Task: estimate the DFT-PBEsol result for Be2Sn2P3As (C2, #5).
Answer: polycrystalline transverse sound velocity 3.345 km/s and ΘD (elastic) 406.0 K

Q: What does MACE-MPA-0 (machine-learned potential) give for InSnAu4Sb2Bi4 (Pm, #6)?
A: The polycrystalline transverse sound velocity is 0.723 km/s and the ΘD (elastic) is 80.86 K.

Task: estimate the MACE-MPA-0 (machine-learned potential) result for intermetallic Mg6NiPtPd4 (I4/mmm, #139) (remark: doubtful: it relaxed to a cell whose proportions differ from the given one's by over 8%).
Answer: polycrystalline transverse sound velocity 2.164 km/s and ΘD (elastic) 288.5 K

Q: What does DFT-PBEsol give for Fr6H2BrCl3 (Cm)?
A: The polycrystalline transverse sound velocity is 1.065 km/s and the ΘD (elastic) is 102.5 K.